CsRbGeCl4 (space group I4mm) by r²SCAN+rVV10 -> mean Bader basin volume (Cs) 38.4 Å³, mean Bader basin volume (Rb) 29.3 Å³, mean Bader basin volume (Ge) 15.5 Å³, mean Bader basin volume (Cl) 33.4 Å³
MgSn (space group Amm2, No. 38) by DFT (r2SCAN) -> mean Bader basin volume (Mg) 8.7 Å³, mean Bader basin volume (Sn) 39.3 Å³
CsYO2 (space group P63/mmc) by DFT (r2SCAN) -> mean Bader basin volume (Cs) 28.4 Å³, mean Bader basin volume (Y) 13.1 Å³, mean Bader basin volume (O) 16.2 Å³
BaNiC₂ (space group Amm2, No. 38) by DFT (r2SCAN) -> mean Bader basin volume (Ba) 24.1 Å³, mean Bader basin volume (Ni) 14.3 Å³, mean Bader basin volume (C) 12.3 Å³
La₂PdAu₃Sn₄ (space group P-4m2, No. 115) by DFT (r2SCAN) -> mean Bader basin volume (La) 24.3 Å³, mean Bader basin volume (Pd) 22.1 Å³, mean Bader basin volume (Au) 26.5 Å³, mean Bader basin volume (Sn) 22.6 Å³
C₂₈H₃₆N₂ (space group P-1, No. 2) by r²SCAN+rVV10 -> mean Bader basin volume (C) 9.6 Å³, mean Bader basin volume (H) 6.9 Å³, mean Bader basin volume (N) 21.4 Å³
LaPt₃Sb (space group I4mm, No. 107) by DFT (r2SCAN) -> mean Bader basin volume (La) 20.8 Å³, mean Bader basin volume (Pt) 21.3 Å³, mean Bader basin volume (Sb) 20.2 Å³
BaSbO₃ (space group R-3, No. 148) by DFT (r2SCAN) -> mean Bader basin volume (Ba) 22.9 Å³, mean Bader basin volume (Sb) 11.7 Å³, mean Bader basin volume (O) 13.9 Å³
Ta₅Mo₄Ni (space group P4/mmm, No. 123) by DFT (r2SCAN) -> mean Bader basin volume (Ta) 15.4 Å³, mean Bader basin volume (Mo) 17.6 Å³, mean Bader basin volume (Ni) 14.9 Å³
Pu₂(CN₂)₃ (space group C2/m, No. 12) by DFT (r2SCAN) -> mean Bader basin volume (Pu) 19.1 Å³, mean Bader basin volume (C) 6.2 Å³, mean Bader basin volume (N) 16.1 Å³
ScMnSn (space group P-62m, No. 189) by DFT (r2SCAN) -> mean Bader basin volume (Sc) 12.8 Å³, mean Bader basin volume (Mn) 17.2 Å³, mean Bader basin volume (Sn) 31.6 Å³
Cu3BrF4 (space group P-1) by r²SCAN+U -> mean Bader basin volume (Cu) 11.4 Å³, mean Bader basin volume (Br) 28.9 Å³, mean Bader basin volume (F) 12.9 Å³
Ta5V (space group Cmcm) by DFT (r2SCAN) -> mean Bader basin volume (Ta) 18.6 Å³, mean Bader basin volume (V) 12.6 Å³
Cs3LiTh2Se6 (space group C2/m) by r²SCAN+rVV10 -> mean Bader basin volume (Cs) 38.0 Å³, mean Bader basin volume (Li) 4.7 Å³, mean Bader basin volume (Th) 22.2 Å³, mean Bader basin volume (Se) 40.3 Å³
Sr₃Cr(BO₃)₃ (space group R-3, No. 148) by r²SCAN+U -> mean Bader basin volume (Sr) 16.0 Å³, mean Bader basin volume (Cr) 7.8 Å³, mean Bader basin volume (B) 1.5 Å³, mean Bader basin volume (O) 14.0 Å³
CaPb₂SnCl₈ (space group P2/m, No. 10) by r²SCAN+rVV10 -> mean Bader basin volume (Ca) 13.4 Å³, mean Bader basin volume (Pb) 24.2 Å³, mean Bader basin volume (Sn) 22.6 Å³, mean Bader basin volume (Cl) 34.0 Å³
Sr8InAl2 (space group Immm) by DFT (r2SCAN) -> mean Bader basin volume (Sr) 27.1 Å³, mean Bader basin volume (In) 72.9 Å³, mean Bader basin volume (Al) 69.8 Å³
LaRh (space group P6₃/mmc, No. 194) by DFT (r2SCAN) -> mean Bader basin volume (La) 23.0 Å³, mean Bader basin volume (Rh) 26.5 Å³
SrScPt₂ (space group R-3m, No. 166) by DFT (r2SCAN) -> mean Bader basin volume (Sr) 19.4 Å³, mean Bader basin volume (Sc) 11.6 Å³, mean Bader basin volume (Pt) 31.9 Å³
La₆TeBr₈ (space group R-3, No. 148) by r²SCAN+rVV10 -> mean Bader basin volume (La) 24.9 Å³, mean Bader basin volume (Te) 39.7 Å³, mean Bader basin volume (Br) 36.6 Å³
Ag₂SnSe₂ (space group R-3m, No. 166) by DFT (r2SCAN) -> mean Bader basin volume (Ag) 19.4 Å³, mean Bader basin volume (Sn) 22.8 Å³, mean Bader basin volume (Se) 26.4 Å³
Y₃C (space group Immm, No. 71) by r²SCAN+rVV10 -> mean Bader basin volume (Y) 26.9 Å³, mean Bader basin volume (C) 22.3 Å³
NaMgFe(SO₄)₃ (space group R-3, No. 148) by r²SCAN+U -> mean Bader basin volume (Na) 9.3 Å³, mean Bader basin volume (Mg) 4.6 Å³, mean Bader basin volume (Fe) 7.5 Å³, mean Bader basin volume (S) 3.4 Å³, mean Bader basin volume (O) 16.1 Å³
La5Si2Sb2 (space group Cmce) by r²SCAN+rVV10 -> mean Bader basin volume (La) 25.2 Å³, mean Bader basin volume (Si) 31.2 Å³, mean Bader basin volume (Sb) 41.8 Å³
C11H15ClN4O2 (space group P-1) by r²SCAN+rVV10 -> mean Bader basin volume (C) 7.8 Å³, mean Bader basin volume (H) 6.1 Å³, mean Bader basin volume (O) 15.9 Å³, mean Bader basin volume (N) 11.7 Å³, mean Bader basin volume (Cl) 27.9 Å³
Sb2O2(SO4) (space group P21212) by r²SCAN+rVV10 -> mean Bader basin volume (Sb) 20.6 Å³, mean Bader basin volume (S) 3.5 Å³, mean Bader basin volume (O) 14.9 Å³
Y₆C₂Te₃Se (space group C2/m, No. 12) by DFT (r2SCAN) -> mean Bader basin volume (Y) 15.8 Å³, mean Bader basin volume (C) 23.2 Å³, mean Bader basin volume (Te) 38.1 Å³, mean Bader basin volume (Se) 30.8 Å³
Ni2CoSe2 (space group Ibam) by DFT (r2SCAN) -> mean Bader basin volume (Ni) 11.3 Å³, mean Bader basin volume (Co) 10.3 Å³, mean Bader basin volume (Se) 17.9 Å³
LaNiAg2 (space group Cmcm) by DFT (r2SCAN) -> mean Bader basin volume (La) 21.9 Å³, mean Bader basin volume (Ni) 15.3 Å³, mean Bader basin volume (Ag) 21.4 Å³
HfVCAs (space group P-3m1) by DFT (r2SCAN) -> mean Bader basin volume (Hf) 12.3 Å³, mean Bader basin volume (V) 9.0 Å³, mean Bader basin volume (C) 12.9 Å³, mean Bader basin volume (As) 20.6 Å³
Ti₂CoAl₃ (space group P6₃/mmc, No. 194) by DFT (r2SCAN) -> mean Bader basin volume (Ti) 12.3 Å³, mean Bader basin volume (Co) 25.2 Å³, mean Bader basin volume (Al) 12.9 Å³
TiRhPtSn (space group I-4m2) by DFT (r2SCAN) -> mean Bader basin volume (Ti) 9.8 Å³, mean Bader basin volume (Rh) 17.7 Å³, mean Bader basin volume (Pt) 20.3 Å³, mean Bader basin volume (Sn) 16.3 Å³